First-principles data

formula  space group  case  functional  result
Zr3Co2RhGa3  P-62m  -  r2SCAN  largest sphere-integrated spin magnetic moment 1.04 Bohr magnetons; average spin splitting within 1 eV below the valence band maximum 0.014 eV; avg. spin splitting (CBM to CBM + 1 eV) 0.006 eV; highest degree of spin polarisation of an electric current 0.0 %; ΔE (lowest non-altermagnetic order minus lowest altermagnetic order) 13 meV per magnetic atom
Ti4Nb3  #11  -  r2SCAN  avg. Bader charge (Ti) 0.51 e; avg. Bader charge (Nb) -0.68 e
TlMnPdCl6  P1  -  r²SCAN+U+rVV10  mean atomic volume 26.9 A^3/atom
Gd2IrPb  #123  -  r2SCAN  heat of formation -0.70 eV atom⁻¹
AgHf2Ti  #123  -  r2SCAN  lowest Γ-point phonon frequency excluding acoustic modes (imaginary reported as negative) 90.19 cm^-1
PrCoC2  #9  -  r2SCAN  (ρλ)_max (worst transport axis) 239 ×10⁻¹⁶ Ω m²
BiGaO3  #221  -  r2SCAN  volumetric mass density 9.48 g/cm^3; E_compound − E_competing phases 218 meV per atom; crystal binding energy relative to isolated atoms 4.21 eV atom⁻¹
Li4SrP2  #166  Na_Sr center, optimal growth conditions for forming the defect  r²SCAN with HSE06 band edges  E_f(q = 0, E_F = E_VBM) 0.96 eV; E_f(q = -1, E_F = E_VBM) 1.01 eV